W5MoN6 (P-6m2) by optB86b-vdW => unit cell volume (12 atoms) 122.6 Å³
Mn2CoZn (P4mm) by MACE-MPA-0 (machine-learned potential) => unit cell volume (4 atoms) 48.29 Å³, volume per atom 12.07 Å³